First-principles data

We ran rVV10 on InS (R-3m) and found that its m$_{e}$* is 0.09 m₀. Experimentally, InS (orthorhombic, Pnnm) has an electron mass of 0.4 m_e.

When orthorhombic IrPTe (Pmn2$_{1}$, No. 31) is calculated with DFT (r2SCAN), the m$_{e}$* is 0.52 m₀.

We ran DFT (r2SCAN) on CeMgPa2O8 (I-4m2) and found that its m$_{e}$* is 19.00 m₀.

We ran DFT (r2SCAN) on KBa2Ga2F11 (I4/mmm) and found that its m$_{e}$* is 0.60 m₀.

We ran DFT-PBEsol on monoclinic WSnO$_{5}$ (C2, No. 5) (+1% uniaxial strain along [010]) and found that its m$_{e}$* is 1.23 m₀.

We ran DFT (r2SCAN) on monoclinic rubidium zinc phosphate (P2$_{1}$, No. 4) and found that its m$_{e}$* is 0.49 m₀.

We ran DFT (r2SCAN) on cubic Na$_{6}$O$_{5}$PBr (F$\bar{4}$3m, No. 216) and found that its m$_{e}$* is 0.45 m₀.

When trigonal K$_{2}$HfP$_{2}$O$_{8}$ (P$\bar{3}$, No. 147) is calculated with DFT (r2SCAN), the m$_{e}$* is 0.65 m₀.

When orthorhombic ReVMo$_{2}$S$_{8}$ (Imm2, No. 44) (+1.2% biaxial strain in the (010) plane) is calculated with optB88-vdW, the m$_{e}$* is 0.75 m₀.

When Sr3WO6 (Cc) is calculated with DFT (r2SCAN), the m$_{e}$* is 2.10 m₀.

We ran r2SCAN+rVV10 on orthorhombic CdAg$_{2}$SBr$_{2}$ (Cmc2$_{1}$, No. 36) and found that its m$_{e}$* is 0.23 m₀.

When rhombohedral UBi$_{3}$Rb$_{3}$S$_{8}$ (R$\bar{3}$m, No. 166) is calculated with r2SCAN+rVV10, the m$_{e}$* is 7.70 m₀.